[SevenNet-l3i5 (machine-learned potential)] Ba3Fe2SnO9 (space group P-3m1): volume of the conventional unit cell = 207.4 Å³, number of formula units Z = 1